DFT results

Hf2AuZn16 [R3m]
functional: DFT-r2SCAN
interband ε2 (3 eV): 26
interband ε2 (5 eV): 6.9

BaCaMg [I4mm]
functional: DFT-r2SCAN
interband ε2 (0.5 eV): 67
interband ε2 (0.75 eV): 39
interband ε2 (1 eV): 31
interband ε2 (1.25 eV): 23
interband ε2 (1.5 eV): 12
interband ε2 (2 eV): 7.1

BaAg3Te3 [P63/m]
functional: r²SCAN+rVV10
interband ε2 (3 eV): 7.0
interband ε2 (5 eV): 7.8

ZrAl2 [P63/mmc]
functional: DFT-r2SCAN
interband ε2 (3 eV): 18
interband ε2 (5 eV): 12

YNb6Sn6 [P6/mmm]
functional: DFT-r2SCAN
interband ε2 (3 eV): 15
interband ε2 (5 eV): 14

CaLaCu [I4mm]
functional: r²SCAN+rVV10
interband ε2 (0.5 eV): 43
interband ε2 (0.75 eV): 47
interband ε2 (1 eV): 33
interband ε2 (1.25 eV): 34
interband ε2 (1.5 eV): 21
interband ε2 (2 eV): 13

Fe2RhPt [P4/mmm]
functional: DFT-r2SCAN
interband ε2 (3 eV): 20
interband ε2 (5 eV): 6.2

WGa12Al6 [R-3]
functional: DFT-r2SCAN
interband ε2 (0.5 eV): 143
interband ε2 (0.75 eV): 90
interband ε2 (1 eV): 66
interband ε2 (1.25 eV): 50
interband ε2 (1.5 eV): 50
interband ε2 (2 eV): 34

BaAlSn2 [Cmcm]
functional: DFT-r2SCAN
interband ε2 (0.5 eV): 44
interband ε2 (0.75 eV): 21
interband ε2 (1 eV): 14
interband ε2 (1.25 eV): 12
interband ε2 (1.5 eV): 15
interband ε2 (2 eV): 18

Y2Zn3Al [Imm2]
functional: DFT-r2SCAN
interband ε2 (3 eV): 7.8
interband ε2 (5 eV): 8.9

W2OsB2 [Pnnm]
functional: DFT-r2SCAN
interband ε2 (0.5 eV): 107
interband ε2 (0.75 eV): 71
interband ε2 (1 eV): 58
interband ε2 (1.25 eV): 45
interband ε2 (1.5 eV): 34
interband ε2 (2 eV): 28

Zr6Ni2N [C2/m]
functional: DFT-r2SCAN
interband ε2 (3 eV): 13
interband ε2 (5 eV): 8.8

CaPdZn3 [Cmcm]
functional: DFT-r2SCAN
interband ε2 (0.5 eV): 143
interband ε2 (0.75 eV): 77
interband ε2 (1 eV): 48
interband ε2 (1.25 eV): 34
interband ε2 (1.5 eV): 22
interband ε2 (2 eV): 11

PtAu5 [Cmmm]
functional: DFT-r2SCAN
interband ε2 (3 eV): 9.3
interband ε2 (5 eV): 5.1

TiTa5W2 [I4/mmm]
functional: DFT-r2SCAN
interband ε2 (3 eV): 17
interband ε2 (5 eV): 19

Zr2RuB6 [Pbam]
functional: DFT-r2SCAN
interband ε2 (3 eV): 15
interband ε2 (5 eV): 10